[r2SCAN] BiScO4 [Cmmm], at 600 K: intragrain lattice thermal conductivity along a for a grain size of 100 nm = 5.9 W/m·K, grain-interior phonon thermal conductivity parallel to b at 100 nm grain size = 5.0 W/m·K, intragranular κ_lat along the c axis (grain size 100 nm) = 11 W/m·K